Crystal	Space group	Case	Functional	Remark	Electronic heat capacity coefficient γ [mJ/(mol K²)]	observed
VNb2	I4/mmm	on the lattice of VW2	PBEsol+DMFT	-	12.450	-
TaMoSi$_{2}$P$_{2}$	P4mm	-	PBEsol+DMFT	-	5.412	-
MgNi$_{6}$AsP$_{3}$	Amm2	-	PBEsol+DMFT	-	14.12	-
Ti2Ge	I4/mcm	on the lattice of Hf2Ge	PBEsol+DMFT	-	5.679	-
intermetallic VRh$_{2}$Ga	I4/mmm	(100)-oriented surface, 3.9-Å-thick slab	PBEsol+DMFT	-	29.732	-
molybdenum gold oxide Mo$_{4}$Au$_{3}$O$_{12}$	Im-3	(001)-plane biaxial strain: +1%	PBEsol+DMFT	-	18.85	-
intermetallic Hf$_{3}$TiV$_{6}$Mo$_{4}$	Cm	-	PBEsol+DMFT	-	58.23	-
intermetallic Sc$_{2}$ZrCo$_{3}$	P4/mmm	-	PBEsol+DMFT	-	18.588	-
intermetallic Ir$_{5}$Co	P-62m	(10-10)-oriented surface, 4.0-Å-thick slab	PBEsol+DMFT	not the ground state	52.140	-
titanium platinum phosphide TiPt$_{5}$P	P4/mmm	-	PBEsol+DMFT	-	11.046	-
LaCoIrGe2	I-4m2	-	PBEsol+DMFT	-	9.005	-
Fe6AlGaSi4	P6/mmm	-	PBEsol+DMFT	-	178.1	-
CrB3	R-3m	-	PBEsol+DMFT	-	0.356	-
magnesium iridium nickel carbide MgIrNi$_{2}$C	P4/mmm	-	PBEsol+DMFT	-	6.480	-
1T-PdSe$_{2}$	-	[0001]–[1-100] shear strain: +2.25%	PBEsol+DMFT	-	3.093	-
molybdenum tin selenide MoSn$_{3}$Se$_{8}$	P-3m1	-	PBEsol+DMFT	-	9.49	-
lithium nickel phosphide LiNiP	P4/nmm	fixed RhNiP cell	PBEsol+DMFT	-	5.034	-
scandium vanadium phosphide Sc$_{3}$VP$_{4}$	P3m1	-	PBEsol+DMFT	-	8.744	-
intermetallic Co$_{3}$Ni	R-3m	(11-20)-oriented surface, 3.7-Å-thick slab	PBEsol+DMFT	-	130.80	-
VOs	Pm-3m	-	PBEsol+DMFT	-	8.552	-
Ni2In-type Co$_{2}$Ge	-	-	PBEsol+DMFT	-	13.248	-
δ-Al$_{3}$Ni$_{2}$	P-3m1	[1-100]–[0001] shear strain: +2.25%	PBEsol+DMFT	-	3.370	-
intermetallic MnCo$_{5}$Al$_{6}$	Cmmm	-	PBEsol+DMFT	-	37.61	-
intermetallic NiAu$_{5}$Pd$_{2}$	C222	-	PBEsol+DMFT	-	12.280	-
niobium oxide NbO	Pm-3m	under uniaxial strain of +1% in the [111] direction	PBEsol+DMFT	-	2.592	unstrained NbO (ordered defect NaCl, Pm-3m): Sommerfeld coefficient = 2.48 mJ/(mol K²)
PtCoGeSi	Pmn2$_{1}$	-	PBEsol+DMFT	-	2.240	-
rubidium palladium platinum oxide Rb2PdPtO4	Amm2	+1.2% (100) biaxial strain	PBEsol+DMFT	-	31.032	-
VSn$_{2}$S$_{3}$Se$_{3}$	R3	+2.4% biaxial strain in (0001), no Poisson relaxation	PBEsol+DMFT	-	9.576	-
intermetallic RhPtNiGa	F-43m	(110)-oriented surface, 6.3-Å-thick slab	PBEsol+DMFT	-	25.568	-
niobium tungsten sulfide NbWS$_{4}$	P2/m	-	PBEsol+DMFT	-	8.736	-
ruthenium silicide RuSi	P2$_{1}$/c	-	PBEsol+DMFT	-	2.788	-
intermetallic Ti$_{3}$Co$_{2}$Cu	P4/mmm	(001)-plane biaxial strain: +1.5%	PBEsol+DMFT	-	20.868	-